DFT results

crystal	space group	system	functional	remark	result	observed
Sr2CdAs2	Cmc21	(130) surface, ending in Sr over Cd, from the bulk band edges	HSE	-	valence band maximum below the vacuum level 3.33 eV	-
P21/m PbTi3O7(100) on a Cmcm Ta3N5(001) substrate	-	-	r2SCAN+rVV10 with HSE06 band edges	-	ΔEv (PbTi3O7 relative to Ta3N5) -1.85 eV; ΔEc (PbTi3O7 relative to Ta3N5) -0.80 eV	-
Ia-3 Sc2O3(110) on a Fd-3m Si(110) substrate	-	-	r2SCAN+rVV10 with HSE06 band edges	-	ΔEv (Sc2O3 relative to Si) -3.78 eV; ΔEc (Sc2O3 relative to Si) 0.79 eV	-
Si2HCl5	P21/c	-	HSE06+D3(BJ)	-	electron band mass 2.00 m_e	-
Cu2FeGeTe4	#121	-	r2SCAN+rVV10	-	E_hull 39 meV per atom; cohesive energy of the solid 3.49 eV atom⁻¹; ρ_calc 5.99 g/cm^3; formation energy per atom including spin-orbit coupling -0.072 eV atom⁻¹	-
BaYCoMnO5	P4mm	-	r2SCAN+U	-	transport spin polarization 9 %	-
MgMn3SSe3	#156	lattice parameters set to MgZn3SSe3 values	PBEsol+DMFT	-	maximum dynamically screened moment of a d shell in the paramagnetic state 4.752 Bohr magnetons; largest instantaneous d-shell magnetic moment 4.777 Bohr magnetons	-
Au4Zn2Al	I4/mmm	+2.4% biaxial strain in the (001) plane	AM05	doubtful: it relaxed to a cell whose proportions differ from the given one's by over 8%	DOS near EF (about ±0.2 eV) 0.308 states/eV per atom; strain energy per atom 5.723 meV per atom; mean in-plane stress σ∥ (positive = tensile) 2.333 GPa	-
zirconium disulfide	#227	temperature: 300 K	r²SCAN	-	κph 4.8 W/(m·K); lattice thermal conductivity without isotope scattering 4.9 W/(m·K); κ_lat (grain size 100 nm) 2.9 W/(m·K); phonon thermal diffusivity 3.1 mm²/s; volumetric specific heat at constant volume 1.57 MJ/(m³ K); Cv-weighted anharmonic phonon linewidth as % of frequency 3.2	ZrS2 (P-3m1): thermal conductivity = 2.22 W/(m K)
Rb3ScNp2S6	#12	-	r2SCAN+rVV10	-	E_hull 12 meV per atom; cohesive energy of the solid 4.86 eV atom⁻¹; ρ_calc 4.95 g/cm^3; formation energy per atom including spin-orbit coupling -1.887 eV atom⁻¹	-
NaMg(SO4)F·2H2O	P21/m	-	r²SCAN	-	u_rms(O) along a at 298 K 0.118 Å; O rms displacement from equilibrium along b, ⟨u_b²⟩^(1/2), at 298 K 0.126 Å; rms displacement of O along c at 298 K 0.116 Å; u_rms(F) along a at 298 K 0.110 Å; F rms displacement from equilibrium along b, ⟨u_b²⟩^(1/2), at 298 K 0.081 Å; rms displacement of F along c at 298 K 0.119 Å	-
(110) Cu2ZnSiTeS3 surface	#8	outermost layer a half layer of Zn, subsurface Te, from the bulk band edges	r²SCAN	-	surface electron affinity 3.22 eV	-
CaMnOSe	#62	-	r²SCAN	-	Néel point 225 K; magnetic transition temperature from mean-field theory (MFT) 577 K; Weiss temperature -629 K; magnon bandwidth W 60 meV; highest magnon speed 22 km/s	-
Ra4US6	R-3c	-	r2SCAN+rVV10	-	spin splitting between the valence band edges 1.53 eV; width of the fully spin-polarized energy window above the CBM 0.69 eV	-
C6H12Cl2HgN4S3	P-1	-	BEEF-vdW	doubtful: it includes the strain energy of another functional's geometry	formation energy -0.15 eV atom⁻¹	-
MnGeSi2N5	#2	-	r²SCAN	-	ρ_calc 4.20 g/cm^3; energy above the lowest-energy combination of other phases 43 meV per atom; cohesive energy of the solid 5.29 eV atom⁻¹	-
LiGaOS	#26	-	HSE	-	calculated band gap 4.37 eV	-
Mg2AlBiO6	#146	under biaxial strain of +0.8% in the (0001) plane	HSE	doubtful	hole effective mass (harmonic mean over directions) 1.885 m_e	-
La2Rh3Sn5	Ibam	(110) surface, ending in half a plane of Rh over Sn	r²SCAN	-	work function Φ 3.97 eV	-
C14H10ClN3O4	P-1	-	r2SCAN+rVV10	-	number of electrons in occupied 2p states per C atom 2.6; occupied C 2p band center relative to the valence band maximum -5.39 eV; number of electrons in occupied 1s states per H atom 0.6; occupied H 1s band center relative to the valence band maximum -6.64 eV; number of electrons in occupied 2p states per O atom 4.5; occupied O 2p band center relative to the valence band maximum -4.01 eV	-
Cd2Zn5I12	#11	-	r2SCAN+rVV10	-	ρ_calc 5.02 g/cm^3; energy above the lowest-energy combination of other phases 27 meV per atom; cohesive energy of the solid 2.12 eV atom⁻¹	-
BiInSnBr6	#163	-	r2SCAN+rVV10	-	number of electrons in occupied 5s states per Sn atom 2.0; occupied Sn 5s band center relative to the valence band maximum -5.66 eV; number of electrons in occupied 5p states per Sn atom 1.4; number of electrons in occupied 4p states per Br atom 5.4; occupied Br 4p band center relative to the valence band maximum -3.05 eV	-
Ba2B6O9(OH)4	#4	-	HSE	-	formation energy -2.37 eV atom⁻¹	-
Mg2Ni4C	#141	-	r²SCAN	-	N(EF) 0.53 per eV per atom	-
AlGeTe3	#36	2D form, layer number N = 1	rev-vdW-DF2	-	cleaving energy 0.29 J/m^2	-
Y3AsTe2	P-3m1	-	r2SCAN+rVV10	-	reflectivity (450 nm) 24 %; reflectivity (550 nm) 19 %; reflectivity (633 nm) 13 %; reflectivity (650 nm) 11 %	-
SrGe(PO4)2	#12	-	r2SCAN shifted to the HSE06 gap	-	energy at which direct absorption first reaches 1 per micrometre 7.09 eV; calculated onset–gap separation (E_onset − E_gap) 0.63 eV; energy at which direct absorption first reaches 10 per micrometre 7.65 eV; direct absorption coefficient at 589 nm 0.00 per μm; η_max of an ideal 0.5 μm thick solar cell (direct transitions only) 0.0 %	-
TlSmP2Se6	#4	-	r2SCAN+rVV10	-	C44 21.3 GPa; C55 14.3 GPa; C66 17.7 GPa; C15 1.1 GPa; C25 2.0 GPa; C35 1.8 GPa	-
AuAlS2	#194	-	r²SCAN	-	rms displacement of Au along c at 298 K 0.072 Å; u_rms,⊥c(Au, 298 K) 0.142 Å; rms displacement of Al along c at 298 K 0.090 Å; u_rms,⊥c(Al, 298 K) 0.085 Å; rms displacement of S along c at 298 K 0.070 Å; u_rms,⊥c(S, 298 K) 0.086 Å	-
Cr3Ir13	#38	-	GGA-PBEsol	doubtful	V/N 13.6 Å³/atom	-
C7H9N2O4P	#2	-	r2SCAN+rVV10 shifted to the HSE06 gap	-	n (λ = 589 nm, E at 52° to b) 1.52; refractive index n for 589 nm light polarised at 15° to the c axis 1.75; refractive index n at 38° from [100] (λ = 589 nm) 1.96	-
TbCuB5O10	#72	temperature: 600 K	r²SCAN	-	median mean free path of heat-carrying phonons 3.4 nm; median speed of heat-carrying phonons 3.0 km/s; thermal-conductivity-weighted median phonon lifetime 1.7 ps	-